BEEF-vdW predicts that neutral antisite Pd on the Ca sublattice (Pd_Ca) (14-fold site) in Ca3Pd2 (R-3) (30-atom supercell) has a DOS near E_F (about ±0.4 eV) of 0.442 states/eV per atom.

r²SCAN+U predicts that Cu3AsO3 (I-43d) has a mean atomic volume of 15.4 Å3/atom.

r²SCAN+D3 predicts that dhcp La (P63/mmc) has a length of lattice vector a of 3.734 angstrom and a lattice constant c of 11.875 angstrom. Experiment gives it a = 3.77, c = 12.16 Å (α hcp).

r²SCAN predicts that Ac2InCrS6 (P2_1/c) has an energy above the convex hull of 14 meV/atom, an atomization energy per atom of 4.79 eV/atom, a density of 5.84 g/cm3 and a DFT+SOC formation energy of -1.718 eV/atom.

r²SCAN+U gives NiGa(BO3)2 (P-1) a G of 104 GPa, an elastic modulus (E) of 261 GPa, a transverse contraction ratio of 0.26, a density of 4.81 g/cm3, a bulk modulus (K) of 173 GPa and an A^U of 0.52.

r²SCAN+rVV10 predicts that Tl2ZnGeTe4 (I-42m) has a m_e* (∥ ab) of 0.23 m₀ and a conduction-band effective mass along c of 0.22 m₀.

r²SCAN predicts that the (001) surface plane of CsPt2Al (I-42d) (remark: perhaps lowered by a distortion) has a surface energy σ of 0.14 J/m2.

r²SCAN gives LaAsO4 (I4_1/a) a 5d-projected electron count per La site in the occupied bands of 1.0, a La 5d-band center vs. VBM (occupied states) of -2.74 eV, a 4f-projected electron count per La site in the occupied bands of 0.2, a La 4f-band center vs. VBM (occupied states) of -1.70 eV, a 4s-projected electron count per As site in the occupied bands of 0.5 and an As 4s-band center vs. VBM (occupied states) of -7.80 eV.

r²SCAN predicts that BaTi4O9 (Pmmn) has a r.m.s. amplitude of vibration of oxygen parallel to the a axis at 298 K of 0.092 angstrom, a square root of the b-axis mean-square displacement of O at 298 K of 0.084 angstrom and an rms thermal displacement of O atoms parallel to c at 298 K of 0.083 angstrom.

r²SCAN+rVV10 gives Y6Si2AsTe3 (C2/m) a T_lum (film thickness 10 nm) of 43 %, a width of the photon-energy range with hyperbolic dispersion of 0.00 eV and an avg. Im ε_inter for λ from 800 to 2500 nm of 4.0.

r²SCAN+rVV10 predicts that Pnma Sr2Ge(001) on top of I-42m Cu2HgGeS4(110) has an interface separation energy of 1.72 J/m2, a smallest cross-interface atomic separation of 2.40 angstrom and an interface dipole barrier of -3.06 eV.

N12 predicts that Sr2PdPtH8 (C2/m) has an average high-frequency dielectric constant of 5.229 and a directionally averaged long-wavelength refractive index of 2.287.

r²SCAN predicts that Ca2La3Sn3 (P6_3/mcm) has a G of 30.8 GPa, an elastic modulus (E) of 75.1 GPa, a transverse contraction ratio of 0.22, a density of 5.28 g/cm3, a bulk modulus (K) of 44.1 GPa and an A^U of 0.18.

r²SCAN+rVV10 gives Cs3Sr2USe6 (C2/m) (temperature: 600 K) a lattice thermal conductivity along the a axis within a single 100 nm grain of 0.64 W m-1 K-1, an intragranular κ_lat along the b axis (grain size 100 nm) of 0.61 W m-1 K-1 and a phonon thermal conductivity in the c direction inside one 100 nm grain of 0.54 W m-1 K-1.

r²SCAN predicts that AlPS4 (P222) (remark: signs depend on the cell's orientation) has a second-harmonic generation coefficient d14 of -0.73 pm/V.

r²SCAN gives Ti4CN (P21/c) a 3d-projected electron count per Ti site in the occupied bands of 2.8, an E_F-referenced center of mass of the occupied Ti 3d partial DOS of -1.91 eV, a 2p-projected electron count per C site in the occupied bands of 3.4, an E_F-referenced center of mass of the occupied C 2p partial DOS of -3.46 eV, a 2p-projected electron count per N site in the occupied bands of 4.2 and an E_F-referenced center of mass of the occupied N 2p partial DOS of -5.18 eV.

PET-MAD-S 1.6 (machine-learned potential) predicts that Ti4GaSn (P-6m2) has a frequency of the lowest Γ-point optical mode (negative values denote imaginary frequencies) of 75.04 cm⁻¹.

r²SCAN gives ordered Cd0.5Zn0.5F2 (I4_1/a) a density of 5.68 g/cm3, an energy above the lowest-energy combination of other phases of 23 meV/atom and an atomization energy per atom of 3.50 eV/atom.

r²SCAN+rVV10 predicts that Na3GdI6 (C2) has a valence band effective density of states N_v at room temperature of 4.8e+19 cm^-3, a ΔE to next VB (same spin) of 0.00 eV and an energy distance to the opposite-spin VBM of 0.08 eV.

r²SCAN predicts that Sc6AsTe3S2 (C2/m) has an avg. Bader charge (Sc) of 1.57 e, an avg. Bader charge (As) of -1.96 e, an avg. Bader charge (Te) of -1.33 e and an avg. Bader charge (S) of -1.75 e.

r²SCAN+rVV10 gives CaAgBiSe3 (P2_1/m) a calculated direct gap E_g^dir of 1.39 eV and a calculated band-gap energy (incl. SOC) of 0.63 eV.

r²SCAN gives Pd2PtAu (P4/mmm) a net magnetization of 0.18 T and a spin polarization at the Fermi level of -52 %.

r²SCAN predicts that SrNiPdGe2 (I-4m2) has a R(450 nm) of 45 %, a R(550 nm) of 37 %, a R(633 nm) of 41 % and a R(650 nm) of 44 %.

HSE06 gives the (011) surface plane of wurtz-kesterite Ag2ZnSiS4 (half a layer of Ag termination above Ag and S, from the bulk band edges) a CBM depth below vacuum of 3.36 eV.

r²SCAN predicts that WNi4Pd (F-43m) has an interband contribution to ε_2 at 3 eV of 19 and an interband contribution to ε_2 at 5 eV of 6.9.

r²SCAN gives Sm2Mn3Cu9P7 (P-6) a R(450 nm) of 47 %, a R(550 nm) of 50 %, a R(633 nm) of 50 % and a R(650 nm) of 50 %.

r²SCAN predicts that the (100) surface of YPd5Al2 (I4/mmm) (4.1 Å film) has a mean nearest-neighbour (NN) spacing of 2.580 angstrom, a slab thickness d between the centres of the outermost atoms of 2.268 angstrom and a shortest interatomic distance of 2.521 angstrom.

r²SCANh predicts that CsNaO2 (P63/mmc) has a mean atomic volume of 18.4 Å3/atom.

r²SCAN predicts that Ga7NAs6 (R3m) has a mean atomic volume of 21.1 Å3/atom.

HSE06 predicts that Tl2MgCr3F12 (R-3m) has a size of the largest magnetic moment inside any chromium atomic sphere of 2.69 Bohr magnetons.

PBEsol predicts that cubic RbMgCl3 ((110) in-plane biaxial strain of -1%) has a frequency of the lowest Γ-point optical mode (negative values denote imaginary frequencies) of 66.10 cm⁻¹, an average high-frequency dielectric constant of 2.929 and a directionally averaged long-wavelength refractive index of 1.712.

rVV10 predicts that HfZrSe3Te (P3m1) ((0001) in-plane biaxial strain of -1%) has a calculated E_gap of 0.00 eV.